Computed values

Bi2ThO4F2 (I41/amd) by HSE06 => calculated least direct gap 3.50 eV
Au3In3Sn4Bi2 (P3m1) by r²SCAN => formation energy -0.10 eV per atom